First-principles data

1. SeSn$_4$Te$_3$ (Pm$\bar{3}$m, cubic): PET-OMAD-S (machine-learned potential) (remark: doubtful: the cell and its end members may not have kept one structure) energy of mixing from SnTe and SnSe in the Fm-3m structure 23.18 meV/atom